Within r²SCAN0, monoclinic LaPO$_4$ is found to have a unit cell volume of 304.6 Å³ and a number of formula units Z of 4.
PtAg3 in P2/m was studied in rSCAN, where its unit cell volume (4 atoms) equals 66.96 Å³.
tetragonal Hf$_2$NbCN$_2$ in #107 was studied in PET-OMat-S (machine-learned potential), where its unit cell volume equals 140.9 Å³ and its number of atoms in the cell equals 12.
C20H8N2S4 in P21 was studied in r²SCAN+rVV10, where its unit cell volume equals 794.2 Å³ and its number of formula units Z equals 2.
Within PBEsol, tetragonal SmRh$_2$B$_2$C in #139 is found to have a unit cell volume (12 atoms) of 147.4 Å³.
monoclinic Cu$_4$FeGe$_2$S$_7$ in #5 was studied in r2SCAN, where its unit cell volume (Z = 2) equals 513.5 Å³.
Within HSE06, monoclinic AlGaS$_2$Se in #8 is found to have a unit cell volume (10 atoms) of 231.7 Å³.
Mn2Ga3Se6 in C2/m was studied in r²SCAN+rVV10, where its unit cell volume equals 1071 Å³, its number of atoms in the cell equals 44 and its volume per atom equals 24.35 Å³.